Calculated properties

formula & symmetry & functional & result \\
\hline
ZrTiP2O & C2/m & HSE06 & unit-cell volume 343.1 Å³; number of formula units Z 4 \\
ω-Ta & P6/mmm & PET-OMat-S (machine-learned potential) & unit-cell volume 55.96 Å³; number of atoms in the cell 3 \\
Al2 Cu1 Ni1 & P2/m & PBEsol & unit-cell volume (Z = 1) 50.65 Å³ \\
Bi1 Sc1 Se3 & P2$_{1}$/m & PBEsol & unit-cell volume (10 atoms) 271.0 Å³ \\
In1 N4 Sc1 Y2 & Pmm2 & MACE-MPA-0 (machine-learned potential) & unit-cell volume (16 atoms) 217.4 Å³ \\
Pb1 S1 Se1 Sn1 & R3m & PBEsol & unit-cell volume (hexagonal axes, 12 atoms) 311.7 Å³ \\
C$_{5}$H$_{8}$Cl$_{8}$Ta$_{2}$O$_{5}$ & P2$_{1}$/c & r²SCAN+D3(BJ) & unit-cell volume (Z = 4) 1773 Å³ \\
B4 Co1 Gd1 & Pbam & r2SCAN & unit-cell volume (Z = 4) 232.3 Å³; volume per atom 9.680 Å³ \\
YAl3Ga2N6 & P3m1 & PET-OMat-S (machine-learned potential) & unit-cell volume 118.7 Å³; number of formula units Z 1 \\
CsCl-type caesium fluoride & - & r2SCAN & unit-cell volume (Z = 1) 48.02 Å³ \\
CsCl-type rubidium bromide & Pm$\bar{3}$m & PBEsol & unit-cell volume 67.56 Å³; number of atoms in the cell 2 \\
F2 Hg1 Tl1 & C2/m & r²SCAN+rVV10 & unit-cell volume 298.2 Å³; number of atoms in the cell 16 \\
Al1 La1 O6 Sc1 Y1 & R3 & PBE & unit-cell volume (hexagonal axes, 30 atoms) 361.2 Å³; volume per atom 12.04 Å³ \\
YCuSi & P-62m & PBE & unit-cell volume 163.1 Å³; number of formula units Z 3; volume per atom 18.12 Å³ \\
Hf1 O6 Sr2 Ti1 & Amm2 & MACE-MPA-0 (machine-learned potential) & unit-cell volume 268.8 Å³; number of atoms in the cell 20 \\
moncheite (platinum ditelluride) & - & LDA & unit-cell volume (3 atoms) 70.50 Å³ \\
TiNbCN & P4/mmm & WC & unit-cell volume (4 atoms) 41.42 Å³; volume per atom 10.35 Å³ \\
Mn5 Pt1 & P$\bar{6}$2m & PBEsol & unit-cell volume (Z = 1) 66.53 Å³ \\
Al2 In1 N3 & Cmc2$_{1}$ & LDA & unit-cell volume 277.9 Å³; number of atoms in the cell 24 \\
Ca2InSbO6 & C2/m & Hartree-Fock+SOC & unit-cell volume (Z = 2) 251.4 Å³ \\
Ba2 O6 Pb1 Ti1 & P4/mmm & MACE-MPA-0 (machine-learned potential) & unit-cell volume (10 atoms) 146.8 Å³; volume per atom 14.68 Å³ \\
Al1 Bi1 Cd1 S1 & R3m & MS-PBEl & unit-cell volume (hexagonal axes, 12 atoms) 351.1 Å³ \\
Ga2 P1 Sb1 & R3m & PBE+D3(BJ) & unit-cell volume (hexagonal axes) 292.2 Å³; number of formula units Z 3; volume per atom 24.35 Å³ \\
SnHfO4 & Pnc2 & PET-OMat-S (machine-learned potential) & unit-cell volume 148.9 Å³; number of atoms in the cell 12; volume per atom 12.41 Å³ \\